Calculated properties

- RbNa2F3 (space group Immm): PET-MAD-S 1.6 (machine-learned potential) volume 16.0 Å³/atom
- RbAu5 (space group P6/mmm), (0001) surface, ending in half a plane of RbAu2 over 3 Au: r2SCAN meta-GGA surface energy 0.89 J/m2